DFT-HSE06 gives Bi2MgTiO6 (R3) a calculated E_g (direct) of 4.25 eV, a calculated band gap in the presence of spin-orbit coupling of 3.82 eV, a volumetric mass density of 7.70 g/cm^3 and an energy relative to the most stable decomposition products of 25 meV atom⁻¹. DFT-HSE06 gives Hf3Ni4Bi2Sb2 (I-42m) a calculated E_g (direct) of 1.22 eV, a calculated band gap in the presence of spin-orbit coupling of 0.72 eV and a calculated minimum vertical band gap in the presence of SOC of 1.10 eV. r2SCAN+U gives RbAgFeF6 (Imm2) a calculated E_g (direct) of 0.60 eV. DFT-HSE06 predicts that NaCuNpTe3 (Cmcm) has a calculated E_g (direct) of 1.25 eV. DFT-r2SCAN predicts that CaY4Si3O13 (P6_3) has a calculated E_g (direct) of 5.50 eV. DFT-HSE06 gives Na2LiZnCl5 (Cmc2_1) a calculated E_g (direct) of 5.64 eV and a calculated band gap in the presence of spin-orbit coupling of 5.63 eV. DFT-HSE06 gives Ca2PO3N (Pnma) a calculated E_g (direct) of 5.48 eV and a calculated band gap in the presence of spin-orbit coupling of 5.48 eV. DFT-HSE06 gives BiInO4 (I4_1md) a calculated E_g (direct) of 0.59 eV.